Formula & Space group & Theory & Result \\
\hline
Th2SbN2 & I4/mmm & DFT (r2SCAN) & electrons per atom (filled shells, Sb 5p) 3.7; band centre from the Fermi level (filled shells, Sb 5p) -1.45 eV; electrons per atom (filled shells, N 2p) 3.8; band centre from the Fermi level (filled shells, N 2p) -2.57 eV \\
SrF$_2$(110)/rhombohedral BaTiO$_3$(11$\bar{2}$0) junction & - & r²SCAN+rVV10 with HSE06 band edges & valence offset (film less substrate) -3.01 eV; conduction offset (film less substrate) 2.39 eV \\
calcium magnesium dioxide & P4/nmm & DFT (r2SCAN) & volume 11.8 Å³ per atom \\
RbNa2GaI4 & P2/m & hybrid DFT (HSE06) & theoretical band gap 3.64 eV \\